Computed values

We ran r2SCAN+D3(BJ) on AlBGa₂N₄ (Pmm2, orthorhombic) and found that its unit cell volume (8 atoms) is 96.15 Å³. When F₆KNaZn₂ (Fm3̄m, cubic) is calculated with DFT (PBE), the conventional cell volume is 546.7 Å³ and the number of formula units Z is 4. When AuBa₂In₄Zn₃ (P4̄m2, tetragonal) is calculated with r2SCAN meta-GGA, the volume of the unit cell is 257.8 Å³, the number of atoms in the cell is 10 and the volume per atom is 25.78 Å³. When wurtzite indium arsenide is calculated with PBEsol+D3(BJ), the cell volume V is 110.8 Å³, the number of formula units Z is 2 and the volume per atom is 27.71 Å³. We ran r2SCAN meta-GGA on PbCl2 (P21/m) and found that its unit cell volume (6 atoms) is 178.8 Å³. We ran MACE-MPA-0 (machine-learned potential) on corundum-type Mg₄O₉Ta₂ and found that its volume of the conventional unit cell is 335.5 Å³ and its number of formula units Z is 2. When In₃Pd₂Pt (P4/mmm, tetragonal) is calculated with SG4, the volume of the conventional unit cell (Z = 1) is 103.2 Å³. When Mg₃S₃TeZn (Pm, monoclinic) is calculated with rMS-RPBEl (remark: doubtful: the cell isn't fully relaxed), the volume of the unit cell is 199.5 Å³ and the number of formula units Z is 1. We ran r2SCAN+rVV10 on Se₄SnY₅ (I4/m, tetragonal) and found that its conventional cell volume (Z = 2) is 499.4 Å³. When CrFeTa₂ (P4₂/mmc, tetragonal) is calculated with DFT (PBEsol), the unit-cell volume is 224.0 Å³ and the number of formula units Z is 4. We ran HSE06 hybrid DFT on CoCuRu₂ (R3̄m, rhombohedral) (remark: doubtful) and found that its unit cell volume (hexagonal axes, 12 atoms) is 156.6 Å³. When Au₂BaSi₂ (I4/mmm, tetragonal) is calculated with optPBE-vdW, the unit cell volume (Z = 2) is 220.0 Å³.